r²SCAN gives La10Si8O3 in P6/mmm a mean Bader charge (La) of 1.47 e, a mean Bader charge (Si) of -1.32 e and a mean Bader charge (O) of -1.41 e.